Simulation summary

When ZrCrB8 (Pmmm) is calculated with r2SCAN, the crystal density is 4.05 g/cm³, the energy relative to competing phases is 421 meV/atom, the atomisation energy per atom is 5.90 eV per atom and the density of states at the Fermi level is 0.27 per eV per atom.
We ran r2SCAN on Sr3MnN3 (P63/m) and found that its crystal density is 4.47 g/cm³, its atomisation energy per atom is 4.16 eV per atom and its density of states at the Fermi level is 0.41 per eV per atom.